Calculated properties

Q: What does r2SCAN give for monoclinic tridymite (SiO2) (Cc)?
A: The gap slope with pressure is 122 meV/GPa, the calculated gap slope with log volume is -2.24 eV, the calculated least direct gap slope with log volume is -2.24 eV and the hydrostatic bulk modulus is 18.3 GPa.
As measured, SiO2 (amorphous) has a bulk modulus of 38 GPa (293 K).

Task: estimate the r2SCAN result for Fe3Ir2Pd (P4/mmm).
Answer: volume 13.5 Å³/atom

Task: estimate the r2SCAN result for the Zn–Li complex (ZnGa–LiGa) in β-Ga2O3 (C2/m).
Answer: transition level above valence band (0/-1) 0.56 eV, transition level above valence band (-1/-2) 1.05 eV and transition level above valence band (-2/-3) 1.54 eV

Q: What does r2SCAN give for Y4Ni3Ir (Pmm2)?
A: The mean Bader basin volume (Y) is 16.5 Å³, the mean Bader basin volume (Ni) is 23.0 Å³ and the mean Bader basin volume (Ir) is 29.3 Å³.

Q: What does r2SCAN give for Sr2MnPt3Ge4 (P-4m2)?
A: The net magnetic moment is 0.36 μB/atom.

Q: What does r2SCAN+rVV10 give for C8H2Mn2O6(11-20) (R-3) (MnO-terminated, with O beneath, from the bulk band edges)?
A: The surface electron affinity is 2.91 eV.

Q: What does r2SCAN give for La5Ag2Zn (I4/mcm)?
A: The mean Bader charge (La) is 0.89 e, the mean Bader charge (Ag) is -1.48 e and the mean Bader charge (Zn) is -1.51 e.

Q: What does r2SCAN with HSE06 band edges give for In deposited on F-terminated diamond (001) (remark: this method failed its lab check)?
A: The electron barrier is 1.02 eV and the hole barrier is 4.28 eV.

Q: What does r2SCAN give for the 119Sn Mössbauer resonance in Sr2Ni3PdSn4 (P-4m2)?
A: The mean isomer shift against CaSnO3 or SnO2 is 1.81 mm/s.

Q: What does r2SCAN give for Cs2ZnGeTe4 (I-42m) (on the lattice of Cs2ZnSnTe4)?
A: The lowest optical phonon at the zone centre (negative if imaginary) is 35.81 cm⁻¹.

Q: What does r2SCAN+rVV10 give for SrZrBi (P4/nmm)?
A: The formation energy is -0.69 eV/atom.

Task: estimate the HSE06 result for sulvanite-type Cu3VTe4 (P-43m).
Answer: calculated least direct gap 1.34 eV and calculated band gap with spin-orbit coupling 1.00 eV

Task: estimate the r2SCAN result for Zr2NiCu3Si4 (P-4m2).
Answer: mean Bader charge (Zr) 1.59 e, mean Bader charge (Ni) -0.56 e, mean Bader charge (Cu) -0.30 e and mean Bader charge (Si) -0.43 e

Task: estimate the r2SCAN+rVV10 with HSE06 band edges result for a ZrSe3/Cu2WS4 heterobilayer.
Answer: electron barrier from the lower sheet into the upper -0.737 eV

Task: estimate the PBEsol result for IrW3O8 (Immm).
Answer: bulk modulus 281 GPa

Task: estimate the r2SCAN with HSE06 band edges result for N on the Ge site (NGe) in ordered Sr0.5Ca1.5Ge (Pmc21) (site 2b at 0.5 0.15 0.28).
Answer: zero phonon line (hole capture at charge 0) 0.46 eV, relaxation energy (hole capture at charge 0) 0.27 eV, mean phonon energy (hole capture at charge 0) 28 meV, lower bound on the Huang Rhys factor (hole capture at charge 0) 9.4 and classical barrier to nonradiative capture (hole capture at charge 0) 0.04 eV